DFT results

La₂TiNbGe₂ (space group P-4m2, no. 115) / HSE / unit cell volume 143.0 Å³ / number of atoms in the cell 6
Sr₄NiIn (space group P-1, no. 2) / r²SCAN / unit cell volume (Z = 4) 870.7 Å³